When Al4Au3La in P4/mmm, No. 123 is calculated with r²SCAN, the ΔE_hull is 1 meV/atom, the atomisation energy per atom is 4.27 eV/atom, the density of states at the Fermi energy is 0.44 per eV per atom, the bare Sommerfeld coefficient is 8.32 mJ/(mol K²), the calculated density is 8.74 g/cm3 and the formation energy with SOC is -0.742 eV/atom.
When PdSrAsO6 in P312, No. 149 is calculated with r²SCAN, the ΔE_hull is 96 meV/atom, the atomisation energy per atom is 4.32 eV/atom, the density of states at the Fermi energy is 0.32 per eV per atom, the bare Sommerfeld coefficient is 6.84 mJ/(mol K²) and the calculated density is 5.09 g/cm3.
We ran r²SCAN on Al5Rh2Y in Immm, No. 71 and found that its ΔE_hull is 138 meV/atom, its atomisation energy per atom is 4.91 eV/atom, its density of states at the Fermi energy is 0.45 per eV per atom, its bare Sommerfeld coefficient is 8.48 mJ/(mol K²) and its calculated density is 5.12 g/cm3.
We ran r²SCAN on AuCuV4C2 in P-6m2, No. 187 and found that its ΔE_hull is 95 meV/atom, its atomisation energy per atom is 5.50 eV/atom, its density of states at the Fermi energy is 0.71 per eV per atom, its bare Sommerfeld coefficient is 13.28 mJ/(mol K²), its calculated density is 8.55 g/cm3 and its formation energy with SOC is -0.357 eV/atom.
When AuPt2Mg in I4/mmm, No. 139 is calculated with r²SCAN, the ΔE_hull is 77 meV/atom, the atomisation energy per atom is 4.62 eV/atom, the density of states at the Fermi energy is 0.39 per eV per atom, the bare Sommerfeld coefficient is 3.68 mJ/(mol K²), the calculated density is 15.9 g/cm3 and the formation energy with SOC is -0.482 eV/atom.
We ran r²SCAN on Sc2TiP3 in C2/m and found that its ΔE_hull is 40 meV/atom, its atomisation energy per atom is 5.34 eV/atom, its density of states at the Fermi energy is 0.37 per eV per atom, its bare Sommerfeld coefficient is 5.22 mJ/(mol K²) and its calculated density is 3.64 g/cm3.
We ran r²SCAN on Ni3Mg2Si2 in Pmma, No. 51 and found that its ΔE_hull is 60 meV/atom, its atomisation energy per atom is 4.23 eV/atom, its density of states at the Fermi energy is 0.37 per eV per atom, its bare Sommerfeld coefficient is 6.16 mJ/(mol K²) and its calculated density is 4.72 g/cm3.
We ran r²SCAN on LiYNi2Ge2 in P-3m1 and found that its ΔE_hull is 0.0 meV/atom, its atomisation energy per atom is 4.43 eV/atom, its density of states at the Fermi energy is 0.49 per eV per atom, its bare Sommerfeld coefficient is 6.96 mJ/(mol K²) and its calculated density is 6.42 g/cm3.
We ran r²SCAN on Mn2LaB2 in I4/mmm, No. 139 and found that its ΔE_hull is 96 meV/atom, its atomisation energy per atom is 4.83 eV/atom, its density of states at the Fermi energy is 0.42 per eV per atom, its bare Sommerfeld coefficient is 4.95 mJ/(mol K²) and its calculated density is 6.17 g/cm3.
We ran r²SCAN+rVV10 on Ag2BiAsTe4 in P2/m and found that its ΔE_hull is 43 meV/atom, its atomisation energy per atom is 2.82 eV/atom, its density of states at the Fermi energy is 0.18 per eV per atom, its bare Sommerfeld coefficient is 3.28 mJ/(mol K²), its calculated density is 7.71 g/cm3 and its formation energy with SOC is -0.048 eV/atom.
We ran r²SCAN on Ni3Ca2Ge in P63/mmc, No. 194 and found that its ΔE_hull is 74 meV/atom, its atomisation energy per atom is 3.97 eV/atom, its density of states at the Fermi energy is 0.67 per eV per atom, its bare Sommerfeld coefficient is 9.48 mJ/(mol K²) and its calculated density is 5.72 g/cm3.
We ran r²SCAN on Zn3Hf in P63/mmc, No. 194 and found that its ΔE_hull is 8 meV/atom, its atomisation energy per atom is 2.93 eV/atom, its density of states at the Fermi energy is 0.45 per eV per atom, its bare Sommerfeld coefficient is 4.20 mJ/(mol K²), its calculated density is 9.94 g/cm3 and its formation energy with SOC is -0.232 eV/atom.
When GaAg3Ca3 in C2/m, No. 12 is calculated with r²SCAN, the ΔE_hull is 40 meV/atom, the atomisation energy per atom is 2.86 eV/atom, the density of states at the Fermi energy is 0.60 per eV per atom, the bare Sommerfeld coefficient is 9.94 mJ/(mol K²) and the calculated density is 4.85 g/cm3.
We ran r²SCAN on In2La2Ca2N in I41/amd, No. 141 and found that its ΔE_hull is 46 meV/atom, its atomisation energy per atom is 3.93 eV/atom, its density of states at the Fermi energy is 0.42 per eV per atom, its bare Sommerfeld coefficient is 6.86 mJ/(mol K²) and its calculated density is 5.43 g/cm3.
When AlCu11La in C2/m, No. 12 is calculated with r²SCAN, the ΔE_hull is 40 meV/atom, the atomisation energy per atom is 3.98 eV/atom, the density of states at the Fermi energy is 0.33 per eV per atom, the bare Sommerfeld coefficient is 10.3 mJ/(mol K²) and the calculated density is 8.11 g/cm3.
We ran r²SCAN on AuSb2As in Cm, No. 8 and found that its ΔE_hull is 49 meV/atom, its atomisation energy per atom is 2.84 eV/atom, its density of states at the Fermi energy is 0.34 per eV per atom, its bare Sommerfeld coefficient is 3.24 mJ/(mol K²), its calculated density is 8.89 g/cm3 and its formation energy with SOC is 0.001 eV/atom.
When Mo3V2Ta in P4/mmm, No. 123 is calculated with r²SCAN, the ΔE_hull is 36 meV/atom, the atomisation energy per atom is 5.82 eV/atom, the density of states at the Fermi energy is 0.66 per eV per atom, the bare Sommerfeld coefficient is 9.30 mJ/(mol K²), the calculated density is 10.45 g/cm3 and the formation energy with SOC is -0.128 eV/atom.
When SnGa2Pd2Sc in P-3m1, No. 164 is calculated with r²SCAN, the ΔE_hull is 117 meV/atom, the atomisation energy per atom is 4.11 eV/atom, the density of states at the Fermi energy is 0.45 per eV per atom, the bare Sommerfeld coefficient is 6.30 mJ/(mol K²), the calculated density is 8.17 g/cm3 and the formation energy with SOC is -0.582 eV/atom.
When Pt9NiNb2 in P4/mmm, No. 123 is calculated with r²SCAN, the ΔE_hull is 12 meV/atom, the atomisation energy per atom is 6.24 eV/atom, the density of states at the Fermi energy is 0.49 per eV per atom, the bare Sommerfeld coefficient is 13.8 mJ/(mol K²), the calculated density is 18.14 g/cm3 and the formation energy with SOC is -0.501 eV/atom.
We ran r²SCAN+rVV10 on AgLa4Te3 in P2/c, No. 13 and found that its ΔE_hull is 39 meV/atom, its atomisation energy per atom is 4.85 eV/atom, its density of states at the Fermi energy is 0.82 per eV per atom, its bare Sommerfeld coefficient is 15.52 mJ/(mol K²), its calculated density is 6.56 g/cm3 and its formation energy with SOC is -1.400 eV/atom.
We ran r²SCAN+rVV10 on BiSc2Sb in P63/mmc, No. 194 and found that its ΔE_hull is 0.0 meV/atom, its atomisation energy per atom is 4.44 eV/atom, its density of states at the Fermi energy is 0.19 per eV per atom, its bare Sommerfeld coefficient is 1.76 mJ/(mol K²), its calculated density is 6.67 g/cm3 and its formation energy with SOC is -0.993 eV/atom.
When Ga3Nb7 in C2/m, No. 12 is calculated with r²SCAN, the ΔE_hull is 75 meV/atom, the atomisation energy per atom is 5.62 eV/atom, the density of states at the Fermi energy is 0.61 per eV per atom, the bare Sommerfeld coefficient is 14.4 mJ/(mol K²) and the calculated density is 8.38 g/cm3.
When Rb2PbRh3F12 in R-3m is calculated with r²SCAN, the ΔE_hull is 54 meV/atom, the atomisation energy per atom is 3.90 eV/atom, the density of states at the Fermi energy is 0.25 per eV per atom, the bare Sommerfeld coefficient is 10.4 mJ/(mol K²), the calculated density is 5.21 g/cm3 and the formation energy with SOC is -2.148 eV/atom.
We ran r²SCAN+rVV10 on CuSbTe3 in P21/m, No. 11 and found that its ΔE_hull is 89 meV/atom, its atomisation energy per atom is 2.89 eV/atom, its density of states at the Fermi energy is 0.36 per eV per atom, its bare Sommerfeld coefficient is 4.30 mJ/(mol K²), its calculated density is 6.62 g/cm3 and its formation energy with SOC is -0.001 eV/atom.
When Zr10AuBi6 in P-31m is calculated with r²SCAN, the ΔE_hull is 20 meV/atom, the atomisation energy per atom is 4.83 eV/atom, the density of states at the Fermi energy is 0.67 per eV per atom, the bare Sommerfeld coefficient is 26.9 mJ/(mol K²), the calculated density is 9.91 g/cm3 and the formation energy with SOC is -0.449 eV/atom.
When PdCo2Sc4 in R-3m, No. 166 is calculated with r²SCAN, the ΔE_hull is 115 meV/atom, the atomisation energy per atom is 4.58 eV/atom, the density of states at the Fermi energy is 0.50 per eV per atom, the bare Sommerfeld coefficient is 8.19 mJ/(mol K²) and the calculated density is 5.39 g/cm3.
When InAgY2 in P4/mmm, No. 123 is calculated with r²SCAN, the ΔE_hull is 25 meV/atom, the atomisation energy per atom is 3.85 eV/atom, the density of states at the Fermi energy is 0.74 per eV per atom, the bare Sommerfeld coefficient is 7.00 mJ/(mol K²) and the calculated density is 6.54 g/cm3.
We ran r²SCAN on Zr3Rh2IrGa3 in P-62m and found that its ΔE_hull is 27 meV/atom, its atomisation energy per atom is 5.74 eV/atom, its density of states at the Fermi energy is 0.53 per eV per atom, its bare Sommerfeld coefficient is 11.25 mJ/(mol K²), its calculated density is 9.55 g/cm3 and its formation energy with SOC is -0.891 eV/atom.
When AgTe4Se7 in Cm, No. 8 is calculated with r²SCAN+rVV10, the ΔE_hull is 93 meV/atom, the atomisation energy per atom is 2.62 eV/atom, the density of states at the Fermi energy is 0.33 per eV per atom, the bare Sommerfeld coefficient is 9.5 mJ/(mol K²), the calculated density is 5.94 g/cm3 and the formation energy with SOC is 0.061 eV/atom.
When Ta2CSe2 in R-3m, No. 166 is calculated with r²SCAN+rVV10, the ΔE_hull is 0.0 meV/atom, the atomisation energy per atom is 6.87 eV/atom, the density of states at the Fermi energy is 0.18 per eV per atom, the bare Sommerfeld coefficient is 2.05 mJ/(mol K²), the calculated density is 10.13 g/cm3 and the formation energy with SOC is -0.911 eV/atom.
We ran r²SCAN+rVV10 on SnTaTe2 in P-6m2 and found that its ΔE_hull is 113 meV/atom, its atomisation energy per atom is 4.43 eV/atom, its density of states at the Fermi energy is 0.54 per eV per atom, its bare Sommerfeld coefficient is 5.12 mJ/(mol K²), its calculated density is 8.21 g/cm3 and its formation energy with SOC is -0.215 eV/atom.
We ran r²SCAN on Sn2Ga2Au7Ca in Cmmm, No. 65 and found that its ΔE_hull is 122 meV/atom, its atomisation energy per atom is 3.41 eV/atom, its density of states at the Fermi energy is 0.29 per eV per atom, its bare Sommerfeld coefficient is 8.2 mJ/(mol K²), its calculated density is 12.33 g/cm3 and its formation energy with SOC is -0.213 eV/atom.